Calculations on Pt2Si3 in P63/mmc, hexagonal with r²SCAN yield a unit cell volume of 159.1 Å³ and a number of atoms in the cell of 10.
Calculations on AgTlTe in Pnma, orthorhombic with MACE-MPA-0 (machine-learned potential) yield a unit cell volume of 353.0 Å³ and a number of atoms in the cell of 12.
Calculations on Ba2ZrS2Te2 in I4/mmm, tetragonal with SevenNet-l3i5 (machine-learned potential) yield a unit cell volume of 446.1 Å³ and a number of atoms in the cell of 14.
Calculations on Mn5Ag3Al5 in R3m, rhombohedral with GGA-PBE yield a unit-cell volume (hexagonal axes, 78 atoms) of 1184 Å³.
With PBE+D3(BJ), we obtain for Ge2N2O in Imm2, orthorhombic a volume of the conventional unit cell of 138.0 Å³ and a number of atoms in the cell of 10.
Calculations on pyrite-type CdS2 with HSE yield a unit-cell volume of 256.2 Å³ and a number of atoms in the cell of 12.
With HSE, we obtain for CaPtLi2 in P4/mmm a volume of the conventional unit cell (Z = 1) of 78.50 Å³ and a volume per atom of 19.63 Å³.
With r²SCAN, we obtain for Sn2Ge2Se3Te in P4/mmm, tetragonal a cell volume V of 208.7 Å³ and a number of atoms in the cell of 8.
Calculations on HfZr2MoN4 in P-6m2, hexagonal with GGA-PBEsol yield a volume of the unit cell of 89.13 Å³, a number of formula units Z of 1 and a volume per atom of 11.14 Å³.
With MACE-MPA-0 (machine-learned potential), we obtain for Fe2CoNi in I4/mmm, tetragonal a unit cell volume (Z = 2) of 91.94 Å³ and a volume per atom of 11.49 Å³.
With GGA-PBEsol, we obtain for Al3P2As in Imm2 a conventional cell volume of 255.6 Å³ and a number of atoms in the cell of 12.
Calculations on Ti3Nb2C2N3 in I4/mmm with PET-OMAD-S (machine-learned potential) yield a unit cell volume (20 atoms) of 201.4 Å³.
Calculations on Ag3Sn in P63/mmc, hexagonal with GGA-PBEsol yield a unit cell volume (Z = 2) of 145.5 Å³ and a volume per atom of 18.19 Å³.
With r²SCAN+rVV10, we obtain for RbAg2AsS4 in I222, orthorhombic a cell volume of 384.5 Å³, a number of formula units Z of 2 and a volume per atom of 24.03 Å³.
With HSE, we obtain for CoMn3B2 in Fmm2 (remark: doubtful) a volume of the conventional unit cell (Z = 4) of 250.5 Å³.
With r²SCAN, we obtain for Nd2Re3Si5 in P4/mnc, tetragonal a unit cell volume (Z = 4) of 691.2 Å³.
Calculations on Ag2TeI6 in R-3 with rVV10 yield a unit-cell volume (hexagonal axes) of 971.2 Å³ and a number of formula units Z of 3.
With MACE-MPA-0 (machine-learned potential), we obtain for Ba4PCl5 in Immm, orthorhombic a unit cell volume of 731.3 Å³ and a number of atoms in the cell of 20.
With GFN1-xTB (tight binding), we obtain for Ge6SnSi in Pm a conventional cell volume (8 atoms) of 198.7 Å³ and a volume per atom of 24.84 Å³.
With r²SCAN, we obtain for Sc2Se3 in R-3 a unit cell volume (hexagonal axes) of 739.5 Å³ and a number of formula units Z of 6.
Calculations on Co4Al3Fe in Im-3m with EAM (force field) yield a cell volume V of 200.3 Å³ and a number of atoms in the cell of 16.
With PET-OMat-S (machine-learned potential), we obtain for Pb3Sn2ZnS6 in P4mm, tetragonal a unit cell volume (12 atoms) of 304.0 Å³ and a volume per atom of 25.33 Å³.
With GGA-PBEsol, we obtain for Mo4VN4 in I4/m, tetragonal a unit-cell volume (18 atoms) of 183.1 Å³ and a volume per atom of 10.17 Å³.
Calculations on Mg3Cd3Pt4Au2 in I4/mmm, tetragonal with r²SCAN+SOC yield a unit cell volume of 404.0 Å³ and a number of formula units Z of 2.
With r²SCAN, we obtain for LuNi3Ga2 in P6/mmm a unit cell volume of 85.44 Å³, a number of atoms in the cell of 6 and a volume per atom of 14.24 Å³.
With HSE06+D3, we obtain for In2Sb4Se9 in P-3c1, trigonal a conventional cell volume of 798.9 Å³ and a number of atoms in the cell of 30.
With r²SCAN, we obtain for TiRu2O6 in Cmmm, orthorhombic a conventional cell volume of 378.4 Å³, a number of formula units Z of 4 and a volume per atom of 10.51 Å³.
With r²SCAN, we obtain for Ca2MgNAs in P4/mmm a unit cell volume (Z = 1) of 96.19 Å³.
With GGA-PBE, we obtain for AlB2P3 in P3m1, trigonal a unit cell volume (Z = 1) of 87.28 Å³.
With r²SCAN, we obtain for FrNp2F8 in C2/m, monoclinic a cell volume V of 372.5 Å³ and a number of atoms in the cell of 22.
Calculations on sodium chromite (NaCrO2) in C2/m, monoclinic with MACE-MPA-0+D3(BJ) (machine-learned potential) yield a conventional cell volume (8 atoms) of 84.71 Å³.
With r²SCAN, we obtain for Ti3GaH in Pm-3m a unit-cell volume (Z = 1) of 65.55 Å³ and a volume per atom of 13.11 Å³.